When the 119Sn Mössbauer spectrum of Sr2ScZn3Sn4 in P-4m2 is calculated with r2SCAN, the mean isomer shift against CaSnO3 or SnO2 is 2.03 mm/s. When the 119Sn Mössbauer spectrum of BiSn4Te2Se in P2/m is calculated with r2SCAN+rVV10, the mean isomer shift against CaSnO3 or SnO2 is 3.22 mm/s. We ran r2SCAN+rVV10 on the 119Sn Mössbauer spectrum of Sn6Se5S in C2/m and found that its mean isomer shift against CaSnO3 or SnO2 is 3.71 mm/s. We ran r2SCAN on the 119Sn Mössbauer spectrum of Yb3Sn5 in Cmcm and found that its mean isomer shift against CaSnO3 or SnO2 is 2.20 mm/s. We ran r2SCAN on the 119Sn Mössbauer spectrum of AuGaSn2 in R3m and found that its mean isomer shift against CaSnO3 or SnO2 is 2.42 mm/s. When the 119Sn Mössbauer spectrum of Mn3Sn2Se2 in R-3m is calculated with r2SCAN, the mean isomer shift against CaSnO3 or SnO2 is 2.47 mm/s. We ran r2SCAN on the 119Sn Mössbauer spectrum of Sr2CuAg3Sn4 in P-4m2 and found that its mean isomer shift against CaSnO3 or SnO2 is 2.05 mm/s. When the 119Sn Mössbauer spectrum of V12PtSn3 in Pmmm is calculated with r2SCAN, the mean isomer shift against CaSnO3 or SnO2 is 1.45 mm/s. When the 119Sn Mössbauer spectrum of La2Ni3ZnSn4 in P-4m2 is calculated with r2SCAN, the mean isomer shift against CaSnO3 or SnO2 is 1.71 mm/s. When the 119Sn Mössbauer spectrum of Sr2RhAu3Sn4 in P-4m2 is calculated with r2SCAN, the mean isomer shift against CaSnO3 or SnO2 is 1.94 mm/s. We ran r2SCAN on the 119Sn Mössbauer spectrum of LaNiIrSn2 in P4/nmm and found that its mean isomer shift against CaSnO3 or SnO2 is 1.63 mm/s.